Computed values

Formula & Symmetry & Theory & Remark & Result \\
\hline
Li6CaCeN4 & P2/m & DFT-r2SCAN & - & total moment μ_tot 0.00 μB per formula unit \\
La2MgSi2 & P4/mbm & DFT-PBE & - & total magnetic moment 0.00 μB/formula unit \\
double perovskite RhMgLa2O6 & - & DFT-r2SCAN & the magnetic order is undecided & net magnetic moment per f.u. 1.0 Bohr magnetons \\
triclinic Pd3Co3Fe2 & P-1 & HISS & another spin order may be lower & total spin moment per formula unit 13.10 μB \\